* LaAl (Pbcm): DFT-r2SCAN unscreened Drude plasma energy 1.71 eV, lowest bare plasma energy over all polarisations 1.47 eV, energy of the lowest-lying plasmon 11.96 eV, plasmonic quality factor −ε_1/ε_2 at 633 nm 0.14, solar absorptance of an opaque sample 37 %, visible light transmittance of a 10 nm film 18 %
* Sc2Ru3Si (P63/mmc): DFT-r2SCAN spontaneous magnetization 0.22 T, spin polarization ratio at the Fermi level -5 %
* Li2Tl3AgIn6Se12 (I-4): r2SCAN+rVV10 enthalpy of formation -0.7 eV per atom
* BaYFeO4 (Pnma): r2SCAN+U shifted to the HSE06 gap n (E ∥ a, λ = 589 nm) 2.15, refractive index at 589 nm for light polarized along b 2.14, n (E ∥ c, λ = 589 nm) 2.13
* Rb2TeS (Pnma): r2SCAN+rVV10 shifted to the HSE06 gap n (E ∥ a, λ = 589 nm) 2.69, refractive index at 589 nm for light polarized along b 1.99, n (E ∥ c, λ = 589 nm) 2.29
* Mg14TiCu (P-6m2): DFT-r2SCAN K_0 45 GPa
* Y2RhSi3 (Fmmm): DFT-r2SCAN real permittivity ε′ at 633 nm 4.0, ε_2 at 633 nm 18
* LaV3O9 (P21/m), chromium substitutional on vanadium, site 4f at 0.44 0.57 0.3: r2SCAN with HSE06 band edges (0/-1) level relative to the valence band maximum 3.13 eV, (0/-1) level's depth below the conduction band minimum 1.07 eV
* TaCoRh (C2/m): optB86b-vdW DOS within ~0.2 eV of E_F 0.761 states/eV per atom
* KTcO(AsO4) (Pna21): DFT-r2SCAN volume 15 Å³ per atom
* γ-Li3PO4 (100) on an orthorhombic Ag2GeO3 (011) substrate: r2SCAN+rVV10 work of separation W_sep 0.83 J m⁻², shortest interatomic distance across the interface 1.97 Å, interfacial dipole shift -0.56 eV
* Ba3SnS5 (I4/mcm): r2SCAN+rVV10 shifted to the HSE06 gap theoretical absorption onset relative to the band gap 0.39 eV, energy at which direct absorption first reaches 10 per micrometre 3.35 eV, α at 589 nm (direct transitions only) 0.00 per μm, limiting efficiency of a 0.5-micrometre-thick solar cell based on the direct absorption spectrum 3.5 %